Calculated properties

Crystal; Symmetry; Method; Remark; Result
W2CuNiAl8; P4/mmm; EAM (force field); doubtful: it relaxed to a cell whose proportions differ from the given one's by over 8%; unit-cell volume (Z = 1) 247.0 Å³
Tl4InBr5; I4/m; r²SCAN; -; conventional cell volume (Z = 2) 743.4 Å³
In5P2AsSb2; R3m; r²SCAN; -; "unit-cell volume (hexagonal axes) 898.3 Å³; number of formula units Z 3"
Nb6AlGa; Pm-3; SOGGA; -; "volume of the conventional unit cell 133.9 Å³; number of formula units Z 1"